Simulation summary

r²SCAN+rVV10, harmonic, at constant volume gives RbKPtP2 (Cmcm) (element: Rb) an isochoric heat capacity at 298 K from r2SCAN harmonic lattice dynamics of 116.5 J/(mol K). r²SCAN, harmonic, at constant volume predicts that NaTlS2 (I4/mcm) (element: Na) has an isochoric heat capacity at 298 K from r2SCAN harmonic lattice dynamics of 94.8 J/(mol K). r²SCAN, harmonic, at constant volume gives BaAc2PdO5 (P4/mbm) (element: Ba) an isochoric heat capacity at 298 K from r2SCAN harmonic lattice dynamics of 194.4 J/(mol K). r²SCAN+rVV10, harmonic, at constant volume predicts that Bi2Th3O7Se2 (P-3m1) has an isochoric heat capacity at 298 K from r2SCAN harmonic lattice dynamics of 302 J/(mol K).